Computed values

Compound & Symmetry & Case & lab value & Functional & Result \\
\hline
Cs2AgLaI6 & P-3m1 & - & - & HSE06 & calculated E$_g$^dir 3.44 eV; calculated E$_g$^SOC 3.24 eV; calculated smallest direct gap including spin–orbit coupling (SOC) 3.29 eV \\
indium orthoniobate & P2/c & Sn atom occupying an In lattice site (Sn$_\text{In}$), in the growth that favours it most & - & r2SCAN with HSE06 band edges & defect formation energy ΔH$_D$,q (q = +1, E$_F$ = E$_V$) -3.38 eV \\
wurtzite beryllium telluride & - & (11-20) face, outermost layer BeTe, subsurface BeTe, from the bulk band edges & - & r2SCAN & surface ionisation energy 5.28 eV \\
AlAs/GaP$_{0.6875}$As$_{0.3125}$ heterojunction, strained to GaAs$_{0.75}$P$_{0.25}$ (001) & - & - & - & HSE06 + SOC & conduction band offset E$_c$(second layer) − E$_c$(first layer) 0.233 eV; valence band offset E$_v$(first layer) − E$_v$(second layer) -0.307 eV; calculated bandgap of the first layer 1.888 eV; calculated bandgap of the second layer 1.814 eV \\
Cs$_2$Cd$_3$Te$_4$ & Ibam & - & - & r2SCAN+rVV10 & ratio of bulk modulus to shear modulus 1.97; longitudinal sound velocity v$_L$ 2.50 km s⁻¹; transverse elastic wave velocity v$_t$ 1.38 km s⁻¹; Debye sound velocity v$_D$ 1.54 km s⁻¹; T$_{Debye}$ 136 K; amorphous limit of the lattice thermal conductivity 0.26 W/m·K \\
In7RhGeO8 & F-43m & at 300 K & - & r2SCAN & median mean free path of heat-carrying phonons 74 nm; median group speed of heat-conducting phonon modes 2.9 km s⁻¹; median lifetime of heat-carrying phonons 29 ps \\
Ag$_3$TaSe$_4$ & P-43m & - & - & DD-PBE0 & calculated bandgap 2.86 eV \\
TiPt5Sb & P4/mmm & - & - & r2SCAN & bulk modulus K 199 GPa \\
InAlP$_2$ & P-4m2 & - & - & r2SCAN+D3(BJ) & E$_f$ -0.53 eV atom⁻¹ \\
Tl2MnBr5 & P4/mmm & - & - & r2SCAN+U+rVV10 & E$_f$ -0.90 eV atom⁻¹ \\
Mg4Pt2AlSi & P-6m2 & - & - & r2SCAN & ε″ (interband, 0.5 eV) 6.0; ε″ (interband, 0.75 eV) 23; ε″ (interband, 1 eV) 15; ε″ (interband, 1.25 eV) 13; ε″ (interband, 1.5 eV) 13; ε″ (interband, 2 eV) 18 \\
NaCl-type barium monotelluride & - & - & formation enthalpy = -64.4 kcal/mol (298 K) & PBEsol & E$_f$ -1.79 eV atom⁻¹ \\
Y$_2$PdPtIn$_4$ & Amm2 & - & - & r2SCAN & resistivity–mean free path product along the worst axis 32.5 ×10⁻¹⁶ Ω m² \\
Au$_2$SnMoS$_6$ & P-1 & - & - & r2SCAN+rVV10 & volumetric mass density 6.23 g/cm³; energy above the convex hull of competing phases 83 meV per atom; cohesive energy E$_c$ 3.96 eV atom⁻¹ \\
CaLaAsS & R3m & - & - & r2SCAN & powder SHG coefficient 21.5 pm/V; max. d$_{SHG}$ (all polarizations parallel) 33.6 pm/V; nonlinear optical Miller delta δ$_M$ 0.061 pm/V \\
CaZr$_2$Pd$_3$ & P4/mmm & - & - & r2SCAN & bulk modulus K 94 GPa \\